We ran r²SCAN on CaAu2Ga intermetallic (Pnma, No. 62) and found that its electronic density of states N(EF) with SO coupling is 0.26 per eV per atom.

We ran r²SCAN on lithium uranium niobium nitride (Li2UNb3N6) (C2/m, No. 12) and found that its electronic density of states N(EF) with SO coupling is 0.28 per eV per atom.

When hafnium iridium boride (Hf2IrB2) (P4/mbm, No. 127) is calculated with r²SCAN, the electronic density of states N(EF) with SO coupling is 0.35 per eV per atom and the spin-orbit-corrected cohesive energy E_coh is 7.16 eV per atom.

When Hf3Te4 (P63/m) is calculated with r²SCAN+rVV10, the electronic density of states N(EF) with SO coupling is 0.34 per eV per atom.

We ran r²SCAN on UPtGa5 intermetallic (P4/mmm, No. 123) and found that its electronic density of states N(EF) with SO coupling is 0.44 per eV per atom.

We ran r²SCAN on Y2Au4ZnGa3 intermetallic (P-4m2, No. 115) and found that its electronic density of states N(EF) with SO coupling is 0.43 per eV per atom.

We ran r²SCAN on Ca2Pt2Al intermetallic (Immm, No. 71) and found that its electronic density of states N(EF) with SO coupling is 0.36 per eV per atom and its spin-orbit-corrected cohesive energy E_coh is 4.65 eV per atom.

We ran r²SCAN on Ba3SbO6 (R-3, No. 148) and found that its electronic density of states N(EF) with SO coupling is 0.50 per eV per atom.

We ran r²SCAN on MgHf2Nb intermetallic (P4/mmm, No. 123) and found that its electronic density of states N(EF) with SO coupling is 1.07 per eV per atom and its spin-orbit-corrected cohesive energy E_coh is 4.94 eV per atom.

When La3RhPd2InSn2 (Amm2) is calculated with r²SCAN, the electronic density of states N(EF) with SO coupling is 0.65 per eV per atom.

When Sc2HfAu3 intermetallic (Cmmm, No. 65) is calculated with r²SCAN, the electronic density of states N(EF) with SO coupling is 0.77 per eV per atom.

When Pd7Pt2Bi2 intermetallic (Imm2, No. 44) is calculated with r²SCAN, the electronic density of states N(EF) with SO coupling is 0.72 per eV per atom.